First-principles data

1. AlGeO$_3$ (P-31m): r2SCAN average sound velocity v$_m$ 4.63 km/s, longitudinal sound velocity along the fastest direction 8.99 km/s, min. single-crystal sound speed (all directions) 3.17 km/s, polycrystalline specific acoustic impedance ρv_L 32.4 MRayl, Cahill–Watson–Pohl κ$_L$,min at T = 300 K 1.36 W/(m K)